First-principles data

crystal	system	theory	remark	mask's difference in best focus between two pitches [nm]	thickness for an optical density of 3 at 193 nm [nm]	contrast of the mask's dense lines [%]	film's refractive index n at 193 nm
B19 WIr	gap: HSE06	an index that was given by hand	with an index that was given by hand	6.7	36	92.8	2.10